DFT results

Li3Nd3W2O12 (Ia-3d) by r2SCAN (remark: 4f levels left out) -> energy above hull 0.0 meV/atom, density 6.91 g/cm³, formation energy with spin-orbit coupling -2.941 eV/atom
MgSn2Br6 (C2/m) by r2SCAN+rVV10 -> energy above hull 16 meV/atom, cohesive energy 3.07 eV/atom, density 4.65 g/cm³, formation energy with spin-orbit coupling -1.100 eV/atom
Sr(H2S)(SH)2 (Pmc21) by r2SCAN+rVV10 -> energy above hull 0.0 meV/atom, cohesive energy 3.32 eV/atom, density 2.30 g/cm³
CuNiI4 (C2) by r2SCAN+U+rVV10 -> energy above hull 112 meV/atom, density 5.10 g/cm³, formation energy with spin-orbit coupling -0.107 eV/atom
Li4Co3Mn(PO4)4 (Pm) by r2SCAN+U -> energy above hull 2 meV/atom, density 3.68 g/cm³
C20H17NO (P-1) by r2SCAN+rVV10 -> energy above hull 167 meV/atom, cohesive energy 5.22 eV/atom, density 1.34 g/cm³
BaCdGa4O8 (Imm2) by r2SCAN -> energy above hull 22 meV/atom, cohesive energy 4.80 eV/atom, density 5.69 g/cm³
Sr12Al14O33 (I-4) by r2SCAN -> energy above hull 18 meV/atom, cohesive energy 6.07 eV/atom, density 3.48 g/cm³